Simulation summary

r2SCAN meta-GGA gives LaY2RhAl3Si2 in Amm2 an energy above the hull (EAH) of 31 meV/atom, a cohesive energy per atom of 5.04 eV per atom, a total density of states (TDOS) at E_F of 0.28 per eV per atom, a bare electronic specific heat coefficient γ of 5.94 mJ/(mol K²) and a mass density of 5.07 g/cm3.
r2SCAN meta-GGA predicts that Ti2TaSn in Cmcm has an energy above the hull (EAH) of 0.0 meV/atom, a cohesive energy per atom of 5.45 eV per atom, a total density of states (TDOS) at E_F of 0.86 per eV per atom, a bare electronic specific heat coefficient γ of 8.08 mJ/(mol K²), a mass density of 9.17 g/cm3 and a spin-orbit-corrected formation energy per atom of -0.297 eV per atom.
r2SCAN meta-GGA gives CaLaInGa in F-43m an energy above the hull (EAH) of 99 meV/atom, a cohesive energy per atom of 3.38 eV per atom, a total density of states (TDOS) at E_F of 0.63 per eV per atom, a bare electronic specific heat coefficient γ of 5.96 mJ/(mol K²) and a mass density of 5.42 g/cm3.
r²SCAN+U predicts that KCaPu2Br8 in P2/m has an energy above the hull (EAH) of 26 meV/atom, a total density of states (TDOS) at E_F of 0.46 per eV per atom, a bare electronic specific heat coefficient γ of 13.1 mJ/(mol K²), a mass density of 4.56 g/cm3 and a N(E_F) with SOC of 0.51 per eV per atom.
r2SCAN meta-GGA gives Pa2H5 in Ibam an energy above the hull (EAH) of 26 meV/atom, a cohesive energy per atom of 3.86 eV per atom, a total density of states (TDOS) at E_F of 0.49 per eV per atom, a bare electronic specific heat coefficient γ of 8.05 mJ/(mol K²), a mass density of 11.25 g/cm3 and a spin-orbit-corrected formation energy per atom of -0.384 eV per atom.
r²SCAN+rVV10 predicts that TaMo2Te6 in C2/m has an energy above the hull (EAH) of 60 meV/atom, a cohesive energy per atom of 4.22 eV per atom, a total density of states (TDOS) at E_F of 0.21 per eV per atom, a bare electronic specific heat coefficient γ of 4.50 mJ/(mol K²), a mass density of 7.94 g/cm3 and a spin-orbit-corrected formation energy per atom of -0.282 eV per atom.
r2SCAN meta-GGA predicts that La2MgNi4Sn3 in P-4m2 has an energy above the hull (EAH) of 25 meV/atom, a cohesive energy per atom of 4.30 eV per atom, a total density of states (TDOS) at E_F of 0.65 per eV per atom, a bare electronic specific heat coefficient γ of 15.4 mJ/(mol K²), a mass density of 7.36 g/cm3 and a spin-orbit-corrected formation energy per atom of -0.503 eV per atom.
r2SCAN meta-GGA gives Mn9Fe4Ga11 in Cmmm an energy above the hull (EAH) of 91 meV/atom, a cohesive energy per atom of 3.41 eV per atom, a total density of states (TDOS) at E_F of 0.53 per eV per atom, a bare electronic specific heat coefficient γ of 30.0 mJ/(mol K²) and a mass density of 7.35 g/cm3.
r2SCAN meta-GGA gives LaScSi in I4/mmm an energy above the hull (EAH) of 0.0 meV/atom, a cohesive energy per atom of 4.91 eV per atom, a total density of states (TDOS) at E_F of 0.55 per eV per atom, a bare electronic specific heat coefficient γ of 3.87 mJ/(mol K²) and a mass density of 4.56 g/cm3.
r2SCAN meta-GGA gives Hf3Ru3GeAs2 in P-62m an energy above the hull (EAH) of 0.0 meV/atom, a cohesive energy per atom of 6.15 eV per atom, a total density of states (TDOS) at E_F of 0.45 per eV per atom, a bare electronic specific heat coefficient γ of 9.45 mJ/(mol K²), a mass density of 12.16 g/cm3 and a spin-orbit-corrected formation energy per atom of -0.861 eV per atom.
r²SCAN+rVV10 predicts that Ba5PtSb2 in Pnma has an energy above the hull (EAH) of 0.0 meV/atom, a cohesive energy per atom of 3.94 eV per atom, a total density of states (TDOS) at E_F of 0.50 per eV per atom, a bare electronic specific heat coefficient γ of 9.52 mJ/(mol K²), a mass density of 6.02 g/cm3 and a spin-orbit-corrected formation energy per atom of -1.072 eV per atom.
r2SCAN meta-GGA predicts that Sr2PdScO6 in P21/c has an energy above the hull (EAH) of 7 meV/atom, a cohesive energy per atom of 5.28 eV per atom, a total density of states (TDOS) at E_F of 0.44 per eV per atom, a bare electronic specific heat coefficient γ of 10.4 mJ/(mol K²) and a mass density of 5.54 g/cm3.
r2SCAN meta-GGA predicts that Ba2SnN2 in Cmce has an energy above the hull (EAH) of 137 meV/atom, a cohesive energy per atom of 3.99 eV per atom, a total density of states (TDOS) at E_F of 0.07 per eV per atom, a bare electronic specific heat coefficient γ of 0.75 mJ/(mol K²), a mass density of 5.87 g/cm3 and a spin-orbit-corrected formation energy per atom of -0.609 eV per atom.
r²SCAN+rVV10 gives MnTe5 in Cmmm an energy above the hull (EAH) of 56 meV/atom, a cohesive energy per atom of 2.81 eV per atom, a total density of states (TDOS) at E_F of 0.26 per eV per atom, a bare electronic specific heat coefficient γ of 3.72 mJ/(mol K²), a mass density of 6.26 g/cm3 and a spin-orbit-corrected formation energy per atom of -0.144 eV per atom.
r2SCAN meta-GGA gives La7Mg in Fm-3m an energy above the hull (EAH) of 16 meV/atom, a cohesive energy per atom of 3.68 eV per atom, a total density of states (TDOS) at E_F of 1.00 per eV per atom, a bare electronic specific heat coefficient γ of 18.96 mJ/(mol K²) and a mass density of 5.91 g/cm3.
r2SCAN meta-GGA predicts that Rh3Cu5 in Cmmm has an energy above the hull (EAH) of 81 meV/atom, a cohesive energy per atom of 4.39 eV per atom, a total density of states (TDOS) at E_F of 0.84 per eV per atom, a bare electronic specific heat coefficient γ of 15.92 mJ/(mol K²) and a mass density of 10.38 g/cm3.
r2SCAN meta-GGA gives Ta4AlC2 in Cmcm an energy above the hull (EAH) of 113 meV/atom, a cohesive energy per atom of 7.76 eV per atom, a total density of states (TDOS) at E_F of 0.35 per eV per atom, a bare electronic specific heat coefficient γ of 5.74 mJ/(mol K²), a mass density of 13.33 g/cm3 and a spin-orbit-corrected formation energy per atom of -0.534 eV per atom.
r2SCAN meta-GGA gives Bi2Rh2O7 in Fd-3m an energy above the hull (EAH) of 0.0 meV/atom, a cohesive energy per atom of 4.34 eV per atom, a total density of states (TDOS) at E_F of 0.46 per eV per atom, a bare electronic specific heat coefficient γ of 11.8 mJ/(mol K²), a mass density of 9.01 g/cm3 and a spin-orbit-corrected formation energy per atom of -1.041 eV per atom.
r2SCAN meta-GGA predicts that YWB3 in P21/m has an energy above the hull (EAH) of 0.0 meV/atom, a cohesive energy per atom of 6.74 eV per atom, a total density of states (TDOS) at E_F of 0.22 per eV per atom, a bare electronic specific heat coefficient γ of 2.55 mJ/(mol K²), a mass density of 8.85 g/cm3 and a spin-orbit-corrected formation energy per atom of -0.600 eV per atom.
r2SCAN meta-GGA gives ScMg3Ag2 in Pmc21 an energy above the hull (EAH) of 24 meV/atom, a cohesive energy per atom of 2.64 eV per atom, a total density of states (TDOS) at E_F of 0.53 per eV per atom, a bare electronic specific heat coefficient γ of 7.44 mJ/(mol K²) and a mass density of 4.57 g/cm3.
r2SCAN meta-GGA gives Ba4Bi3InO12 in Im-3m an energy above the hull (EAH) of 13 meV/atom, a cohesive energy per atom of 4.63 eV per atom, a total density of states (TDOS) at E_F of 0.08 per eV per atom, a bare electronic specific heat coefficient γ of 4.0 mJ/(mol K²), a mass density of 7.73 g/cm3 and a spin-orbit-corrected formation energy per atom of -1.980 eV per atom.
r2SCAN meta-GGA predicts that NaNi4P3 in P4/mmm has an energy above the hull (EAH) of 2 meV/atom, a cohesive energy per atom of 4.29 eV per atom, a total density of states (TDOS) at E_F of 0.58 per eV per atom, a bare electronic specific heat coefficient γ of 10.88 mJ/(mol K²) and a mass density of 5.69 g/cm3.
r2SCAN meta-GGA gives Mg8Rh in I4/mmm an energy above the hull (EAH) of 65 meV/atom, a cohesive energy per atom of 2.24 eV per atom, a total density of states (TDOS) at E_F of 0.31 per eV per atom, a bare electronic specific heat coefficient γ of 6.57 mJ/(mol K²) and a mass density of 2.72 g/cm3.
r²SCAN+rVV10 predicts that Y6AlTe3Se2 in C2/m has an energy above the hull (EAH) of 49 meV/atom, a cohesive energy per atom of 5.10 eV per atom, a total density of states (TDOS) at E_F of 0.45 per eV per atom, a bare electronic specific heat coefficient γ of 12.7 mJ/(mol K²), a mass density of 5.65 g/cm3 and a spin-orbit-corrected formation energy per atom of -1.537 eV per atom.
r²SCAN+rVV10 gives La2GeSe in Pmmn an energy above the hull (EAH) of 11 meV/atom, a cohesive energy per atom of 5.48 eV per atom, a total density of states (TDOS) at E_F of 0.15 per eV per atom, a bare electronic specific heat coefficient γ of 1.40 mJ/(mol K²) and a mass density of 6.01 g/cm3.
r2SCAN meta-GGA gives Y3PdAg2 in P4/mmm an energy above the hull (EAH) of 14 meV/atom, a cohesive energy per atom of 4.21 eV per atom, a total density of states (TDOS) at E_F of 0.68 per eV per atom, a bare electronic specific heat coefficient γ of 9.60 mJ/(mol K²) and a mass density of 7.08 g/cm3.
r2SCAN meta-GGA gives Mg6AuZn in I4/mmm an energy above the hull (EAH) of 72 meV/atom, a cohesive energy per atom of 2.07 eV per atom, a total density of states (TDOS) at E_F of 0.32 per eV per atom, a bare electronic specific heat coefficient γ of 6.00 mJ/(mol K²), a mass density of 4.26 g/cm3 and a spin-orbit-corrected formation energy per atom of -0.180 eV per atom.
r2SCAN meta-GGA predicts that Na2Cu2Se3 in C2/m has an energy above the hull (EAH) of 21 meV/atom, a cohesive energy per atom of 3.17 eV per atom, a total density of states (TDOS) at E_F of 0.53 per eV per atom, a bare electronic specific heat coefficient γ of 8.82 mJ/(mol K²) and a mass density of 4.72 g/cm3.
r2SCAN meta-GGA gives Cs4KHg3F12 in Im-3m an energy above the hull (EAH) of 0.0 meV/atom, a cohesive energy per atom of 3.07 eV per atom, a total density of states (TDOS) at E_F of 0.30 per eV per atom, a bare electronic specific heat coefficient γ of 14.0 mJ/(mol K²), a mass density of 5.84 g/cm3 and a spin-orbit-corrected formation energy per atom of -2.296 eV per atom.
r²SCAN+rVV10 gives Na2TlCu2Cl6 in P-1 an energy above the hull (EAH) of 73 meV/atom, a cohesive energy per atom of 3.16 eV per atom, a total density of states (TDOS) at E_F of 0.46 per eV per atom, a bare electronic specific heat coefficient γ of 11.9 mJ/(mol K²), a mass density of 3.67 g/cm3 and a spin-orbit-corrected formation energy per atom of -1.258 eV per atom.
r2SCAN meta-GGA gives Y3Ni7B2 in R-3m an energy above the hull (EAH) of 9 meV/atom, a cohesive energy per atom of 5.24 eV per atom, a total density of states (TDOS) at E_F of 0.59 per eV per atom, a bare electronic specific heat coefficient γ of 16.6 mJ/(mol K²) and a mass density of 7.37 g/cm3.
r2SCAN meta-GGA gives Sc2Fe5SiB2 in Pbam an energy above the hull (EAH) of 181 meV/atom, a cohesive energy per atom of 5.12 eV per atom, a total density of states (TDOS) at E_F of 0.40 per eV per atom, a bare electronic specific heat coefficient γ of 9.3 mJ/(mol K²) and a mass density of 6.11 g/cm3.